Calculated properties

GdHBrCl (space group No. 164) by HSE -> calculated least direct gap 4.89 eV